Computed values

With r2SCAN, we obtain for GdMoO4F (P21/c) a mean Gd spin magnetic moment including the spin polarization it induces of 7 μ_B. With r2SCAN, we obtain for cubic Cs2MoI6 (#225) a mean Mo spin magnetic moment including the spin polarization it induces of 2.03 μ_B. With r2SCAN+U, we obtain for monoclinic Sr2FeTaO6 (#14) a mean Fe spin magnetic moment including the spin polarization it induces of 5 μ_B. Calculations on orthorhombic Sr2CoPdAs4 (#38) with r2SCAN (remark: The state that began with all its spins parallel has moments of quite other sizes, and lies 40 meV per spin above this order in r2SCAN, which is far more than in the model. So its spins don't follow the model, and none of these values can be relied on) yield a mean Co spin magnetic moment including the spin polarization it induces of 1.21 μ_B. With r2SCAN, we obtain for hexagonal SrFe2Al9 (#191) a mean Fe spin magnetic moment including the spin polarization it induces of 0.94 μ_B. Calculations on tetragonal CoFeRhSe4 (#91) with r2SCAN yield a mean Fe spin magnetic moment including the spin polarization it induces of 3.65 μ_B. Calculations on tetragonal EuRhAl4Si2 (#123) with r2SCAN+U yield a mean Eu spin magnetic moment including the spin polarization it induces of 7.01 μ_B. Calculations on trigonal NiRhRuO6 (#163) with r2SCAN yield a mean Ni spin magnetic moment including the spin polarization it induces of 1.72 μ_B, a mean Rh spin magnetic moment including the spin polarization it induces of 1.59 μ_B and a mean Ru spin magnetic moment including the spin polarization it induces of 2.69 μ_B. With r2SCAN, we obtain for monoclinic La2Cu2O5 (#12) a mean Cu spin magnetic moment including the spin polarization it induces of 0.61 μ_B. With r2SCAN+U, we obtain for Mo2Si4O7(PO4)4 (P-1) a mean Mo spin magnetic moment including the spin polarization it induces of 1 μ_B. With r2SCAN+U, we obtain for monoclinic Na3Mg2MoO6 (#12) a mean Mo spin magnetic moment including the spin polarization it induces of 1 μ_B. With r2SCAN+U, we obtain for triclinic SrCuMg(PO4)2 (#2) a mean Cu spin magnetic moment including the spin polarization it induces of 1 μ_B. Calculations on rhombohedral Ta2Cr3Mn (#166) with r2SCAN (remark: With all its spins parallel, the crystal lies 7.6 meV per spin above this order in r2SCAN, which is far less than in the model. So its spins don't follow the model, and none of these values can be relied on) yield a mean Mn spin magnetic moment including the spin polarization it induces of 2.24 μ_B. Calculations on triclinic RbAg2ReCl8 (#2) with r2SCAN yield a mean Re spin magnetic moment including the spin polarization it induces of 1.98 μ_B. Calculations on monoclinic Rb4RuO5 (#5) with r2SCAN yield a mean Ru spin magnetic moment including the spin polarization it induces of 1.98 μ_B. With r2SCAN+U+rVV10, we obtain for monoclinic CsCuVCl6 (#5) a mean Cu spin magnetic moment including the spin polarization it induces of 1 μ_B and a mean V spin magnetic moment including the spin polarization it induces of 2 μ_B. With r2SCAN, we obtain for Ca2AlRuO6 (P4/mmm) a mean Ru spin magnetic moment including the spin polarization it induces of 2.62 μ_B. Calculations on monoclinic Ga2CrMoO6 (#15) with r2SCAN+U yield a mean Cr spin magnetic moment including the spin polarization it induces of 3 μ_B and a mean Mo spin magnetic moment including the spin polarization it induces of 3 μ_B. With r2SCAN, we obtain for Sr2FeO3Cl (P4/nmm) a mean Fe spin magnetic moment including the spin polarization it induces of 4.72 μ_B. Calculations on tetragonal Cs3MnH5 (#140) with r2SCAN yield a mean Mn spin magnetic moment including the spin polarization it induces of 5 μ_B. With r2SCAN+U, we obtain for trigonal Ba3Ti2VO8 (#164) a mean V spin magnetic moment including the spin polarization it induces of 3 μ_B. Calculations on Gd2CdS4 (Fd-3m) with r2SCAN+rVV10 yield a mean Gd spin magnetic moment including the spin polarization it induces of 7 μ_B. With r2SCAN, we obtain for quadruple perovskite CaCu3Ru4O12 a mean Cu spin magnetic moment including the spin polarization it induces of 0.50 μ_B and a mean Ru spin magnetic moment including the spin polarization it induces of 1.62 μ_B. Calculations on NbFeP2 (Pnma) with r2SCAN yield a mean Fe spin magnetic moment including the spin polarization it induces of 1.82 μ_B. Calculations on monoclinic RbVF4·2H2O (#15) with r2SCAN+U yield a mean V spin magnetic moment including the spin polarization it induces of 2 μ_B.